Calculated properties

ZnSiN2 (space group I-42d) was studied in r²SCAN, where its Froehlich coupling parameter of the electron polaron equals 0.703, its Eb (electron polaron) equals 67 meV, its electron polaron mass equals 0.39 m_0, its Fröhlich electron-phonon coupling parameter for holes equals 1.40, its hole polaron binding energy equals 134 meV and its m_pol (holes) equals 1.7 m_0.
A phosphorus interstitial defect in monoclinic Al7BN8 (space group Cm, no. 8) was studied in r2SCAN with HSE06 band edges, where its number of unpaired electrons (q = -3) equals 0.00.
monoclinic vanadium diantimonide (space group C2/m, no. 12) was studied in r²SCAN, where its plasma frequency ωp equals 1.03 eV, its rms Fermi velocity ⟨v_F²⟩^(1/2) equals 2.13 ×10⁵ m/s, its bulk resistivity × electron mean free path equals 106 ×10⁻¹⁶ Ω m², its lowest free-carrier plasma energy equals 0.61 eV, its largest principal plasma frequency equals 1.26 eV and its figure of merit ρλ along the optimal transport axis equals 73.7 ×10⁻¹⁶ Ω m².
Within PBEsol, antifluorite lithium telluride ((001) in-plane biaxial strain of -0.5%) is found to have a static dielectric constant ε0 of 8.3.
NaAu2F7 (space group C2/c) was studied in r2SCAN shifted to the HSE06 gap, where its long-wavelength index of refraction equals 1.64, its electronic part of the relative permittivity (εel) equals 2.69, its n(589 nm) equals 1.67, its long-wavelength birefringence equals 0.221, its 589 nm birefringence equals 0.244 and its Abbe value equals 33.
monoclinic SrSe2 (space group C2/c, no. 15) was studied in r2SCAN+rVV10, where its mh* (∥ a) equals 0.58 m_0, its hole effective mass along [010] equals 1.4 m_0 and its effective mass of holes along c* equals 5.8 m_0.
trigonal BaMg2As2(10-11) covered by monoclinic Nb2Se(001) was studied in r2SCAN+rVV10 with HSE06 band edges (remark: this method failed a lab check: a barrier's change between two metals on one substrate), where its n-SBH equals 0.854 eV and its p-SBH equals 0.720 eV.
Within r²SCAN, tetragonal In6PtCa (space group P4/mmm, no. 123) is found to have a shear modulus G of 21.5 GPa, a Young modulus of 57.7 GPa, a Poisson ratio (ν) of 0.34, a ρ of 7.58 g/cm3, a bulk modulus of elasticity of 59.2 GPa and a universal anisotropy index A^U of 0.08.
Within r2SCAN+rVV10, trigonal TiTeSe (space group P3m1, no. 156) is found to have a sliding barrier ΔE_slide of 2.86 meV/Å² and a sliding barrier ΔE_slide (larger value if there are two inequivalent gaps) of 2.86 meV/Å².
hexagonal Ni2ZrCaAs2 (space group P6_3/mmc, no. 194) was studied in r²SCAN, where its plasma energy ħω_p along a equals 3.9 eV and its plasma frequency ωp along c equals 2.0 eV.
NaPbVO4 (space group P21/m) was studied in r2SCAN + SOC, where its spin splitting ΔEVB equals 0.00 meV, its valence-band linear Rashba/Dresselhaus spin-splitting coefficient equals 0.00 eV Å, its SOC-induced conduction-band spin splitting equals 0.00 meV and its spin-splitting parameter α of the conduction band equals 0.00 eV Å.
monoclinic In3Ir2Sr2 (space group C2/m, no. 12) was studied in r²SCAN, where its electric field gradient Vzz at Sr equals -7.98 ×10²¹ V/m², its EFG asymmetry (Sr) equals 0.31, its Sr quadrupolar coupling constant CQ (absolute value) equals 58.9 MHz and its position of the highest-frequency peak in the strontium NQR spectrum equals 9.74 MHz.
Within r²SCAN, Y2Mg3 (space group P4/mmm) is found to have an elastic constant C11 of 57.2 GPa, an elastic constant C12 of 33.7 GPa, an elastic constant C13 of 34.8 GPa, an elastic constant C33 of 61.8 GPa, an elastic constant C44 of 42.4 GPa and an elastic constant C66 of 42.5 GPa.
Within r2SCAN+rVV10, amorphous Ge40Se60 (remark: a learned potential made the glass) is found to have a harmonic cV at 100 K of 0.222 J/(g K), a harmonic cV at 150 K of 0.267 J/(g K), a harmonic cV at 200 K of 0.290 J/(g K), a harmonic cV at 250 K of 0.302 J/(g K), a harmonic cV at 300 K of 0.309 J/(g K) and a harmonic cV at 400 K of 0.316 J/(g K).
Within DD-RSH-CAM, a missing oxygen atom in rhombohedral ordered Mg0.5Cd0.5O (space group R3m, no. 160) (on the 3a site, fractional coordinates 0, 0, 0.89) (remark: further charges may be stable) is found to have a transition level ε(2+/+) measured from the VBM of 1.74 eV, a transition level ε(2+/+) measured down from the CBM of 1.72 eV, a transition level ε(+/0) measured from the VBM of 1.83 eV and a transition level ε(+/0) measured down from the CBM of 1.62 eV.
Within r2SCAN+rVV10 with HSE06 band edges, beryllium on the copper site in tetragonal BeCu2SiTe4 (space group I-42m, no. 121) is found to have a transition level ε(+/0) measured from the VBM of 0.79 eV and a transition level ε(+/0) measured down from the CBM of 0.03 eV.
Within r²SCAN, Hf4ZrTi3 (space group Pmm2) is found to have a partial DOS of Hf 5d states at EF per eV and Hf atom of 0.72, a partial DOS of Zr 4d states at EF per eV and Zr atom of 0.70 and a partial DOS of Ti 3d states at EF per eV and Ti atom of 0.99.
orthorhombic Os3O6Br5Cl (space group Fmm2, no. 42) (-1% uniaxial strain parallel to [100]) was studied in r2SCAN+D3(BJ), where its computed E_gap equals 0.00 eV.
Within r2SCAN+rVV10 with HSE06 band edges, the hexagonal InN(11-20)/cubic BaZrO3(100) interface is found to have a valence band lineup (InN measured from BaZrO3) of 1.49 eV and a conduction band lineup (InN measured from BaZrO3) of -2.50 eV.
orthorhombic Al2In3P4N (space group Imm2, no. 44) was studied in r²SCAN, where its computed E_gap equals 1.06 eV.
Within r²SCAN, tetragonal Mn5WTa4 (space group P4/mmm, no. 123) is found to have an electric field gradient Vzz at W of -1.27 ×10²¹ V/m² and an EFG asymmetry (W) of 0.00.
PdCo4Ag (space group F-43m) was studied in PBEsol+DMFT, where its largest local d moment surviving at long times in the paramagnet equals 1.265 μB, its maximum instantaneous local moment of a d shell equals 1.732 μB and its mass enhancement factor equals 3.824.
Within r²SCAN, orthorhombic Ti2ZrO6 (space group Pnma, no. 62) is found to have a total magnetic moment per atom of 0.00 μ_B/atom.
Within r²SCAN, orthorhombic Mg6YSr (space group Amm2, no. 38) is found to have a ⟨q_Bader⟩(Sr) of 1.13 e, a ⟨q_Bader⟩(Y) of 1.08 e and a ⟨q_Bader⟩(Mg) of -0.37 e.
Within r²SCAN, Ba2CaMg3 (space group P4/mmm) is found to have an elastic constant C11 of 25.3 GPa, an elastic constant C12 of 15.8 GPa, an elastic constant C13 of 14.9 GPa, an elastic constant C33 of 29.2 GPa, an elastic constant C44 of 18.0 GPa and an elastic constant C66 of 21.9 GPa.
orthorhombic Pd4Sc2LuSi4 (space group Immm, no. 71) was studied in r²SCAN, where its Sc quadrupolar coupling constant CQ (absolute value) equals 5.16 MHz, its position of the highest-frequency peak in the scandium NQR spectrum equals 1.07 MHz, its electric field gradient Vzz at Pd equals -4.69 ×10²¹ V/m², its EFG asymmetry (Pd) equals 0.08, its Pd quadrupolar coupling constant CQ (absolute value) equals 74.8 MHz and its position of the highest-frequency peak in the palladium NQR spectrum equals 22.4 MHz.
Within r²SCAN, Mg2Hf (space group I4/mmm) is found to have a nearest-neighbour Mg–Hf distance of 3.13 Å.
Within r²SCAN, monoclinic WPtCuO6 (space group Pc, no. 7) (at a temperature of 600 K) is found to have a phononic part of the thermal conductivity of 4.0 W/(m·K), a κL (isotopically pure) of 4.0 W/(m·K), a lattice contribution to the thermal conductivity with 100 nm grains of 3.1 W/(m·K), a lattice thermal diffusivity of 1.1 mm²/s, an isochoric volumetric heat capacity of 3.49 MJ/(m³ K) and a heat-capacity-weighted anharmonic linewidth (% of frequency) of 3.2.
Within r²SCAN, monoclinic AgCoLa3 (space group C2/m, no. 12) is found to have a number of 5d electrons per lanthanum atom in filled states of 2.3, a centre of gravity of the occupied La 5d states with respect to the Fermi energy of -1.52 eV, a number of 4f electrons per lanthanum atom in filled states of 0.2, a centre of gravity of the occupied La 4f states with respect to the Fermi energy of -1.30 eV, a number of 3d electrons per cobalt atom in filled states of 7.9 and a centre of gravity of the occupied Co 3d states with respect to the Fermi energy of -1.71 eV.
monoclinic In2CaBa2P4 (space group C2/m, no. 12) was studied in r2SCAN+rVV10, where its B/G equals 1.74, its longitudinal elastic wave velocity (vl) equals 4.32 km/s, its shear wave velocity equals 2.47 km/s, its Debye sound velocity vD equals 2.74 km/s, its Debye temperature θD equals 273 K and its amorphous limit of the lattice thermal conductivity equals 0.58 W/(m·K).
tetragonal AuCuSrSi2 (space group I-4m2, no. 119) was studied in r²SCAN, where its partial DOS of Sr 4d states at EF per eV and Sr atom equals 0.28, its partial DOS of Cu 3d states at EF per eV and Cu atom equals 0.12, its partial DOS of Au 5d states at EF per eV and Au atom equals 0.11 and its partial DOS of Si 3p states at EF per eV and Si atom equals 0.36.
Within Boltzmann equation in r2SCAN, with Sr's mass set to 40.1, monoclinic strontium gallium germanate (space group C2, no. 5) (temperature: 300, grain: 20, mass of: Sr, mass: 40.1) is found to have a κl,avg (T = 300 K, grain size 20 nm, BTE/r2SCAN, mass of one species altered) of 1.46 W/(m·K).